crystal & theory & remark & EWF [eV] \\
\hline
amorphous ZrO$_{2}$ with a Ta$_{3}$Ir metal gate & r²SCAN & a learned potential made the glass; this method failed a lab check: effective work function on HfO₂ & 3.976 \\
crystalline TiC on amorphous ZrO2 with 2 O/nm² between them & r²SCAN & a learned potential made the glass; this method failed its lab check & 3.748 \\